Simulation summary

| compound | space group | case | method | remark | result |
|---|---|---|---|---|---|
| amorphous Ge22Si14Se52Te12 | - | - | r²SCAN+rVV10 | a learned potential made the glass | vibrational entropy at 300 K 4.68 k_B per atom; zero-point energy per atom 31.4 meV/atom |
| MnN(110) slab | I4/m, no. 87 | d_slab = 10.5 Å | PBEsol+DMFT | - | coefficient of the T-linear term in the electronic heat capacity 6.546 mJ/(mol K²) |
| Ti₂VSSe₅ | P3m1, no. 156 | under +1.5% shear between [112̄0] and [11̄00] | PBEsol+DMFT | - | coefficient of the T-linear term in the electronic heat capacity 26.010 mJ/(mol K²) |
| Ta₄MoWFe₂ | P4/mmm, no. 123 | superlattice, 1/1 stacking | PBEsol+DMFT | - | coefficient of the T-linear term in the electronic heat capacity 26.176 mJ/(mol K²) |
| SrMgGa₂Si | Imm2, no. 44 | - | DFT (r2SCAN) | - | formation energy relative to the convex hull 62 meV/atom; crystal binding energy relative to isolated atoms 3.16 eV/atom; density of states at the Fermi energy 0.26 per eV per atom; γ_band 3.05 mJ/(mol K²); mass per unit volume 4.31 g/cm^3 |
| half-Heusler MgNiSb | F4̄3m, no. 216 | - | DFT (r2SCAN) | - | formation energy relative to the convex hull 0.0 meV/atom; crystal binding energy relative to isolated atoms 3.41 eV/atom; density of states at the Fermi energy 0.48 per eV per atom; γ_band 3.36 mJ/(mol K²); mass per unit volume 6.19 g/cm^3; SOC-corrected formation energy -0.437 eV/atom |
| Sc₂HfCu₄Si₄ | Immm, no. 71 | - | DFT (r2SCAN) | - | formation energy relative to the convex hull 0.0 meV/atom; crystal binding energy relative to isolated atoms 5.05 eV/atom; density of states at the Fermi energy 0.26 per eV per atom; γ_band 6.7 mJ/(mol K²); mass per unit volume 6.52 g/cm^3; SOC-corrected formation energy -0.620 eV/atom |
| an amorphous solid of 65.0% SiO2, 5.0% B2O3, 17.6% K2O, 7.5% CaO, 4.9% MgO by moles | - | - | r²SCAN+rVV10 | a learned potential made the glass | vibrational entropy at 300 K 2.26 k_B per atom; zero-point energy per atom 89.9 meV/atom |